PET-MAD-S 1.6 (machine-learned potential) gives Mo5Pt3 (Cmmm, no. 65) a shear modulus (VRH average) of 123.1 GPa, an isotropic Young's modulus in the Voigt–Reuss–Hill (VRH) scheme of 319.1 GPa, a Poisson's ratio (Voigt–Reuss–Hill average) of 0.296, a polycrystalline longitudinal elastic wave velocity vl of 5.402 km s⁻¹, a polycrystalline transverse sound velocity of 2.909 km s⁻¹ and a Debye temperature from elastic constants of 390.4 K.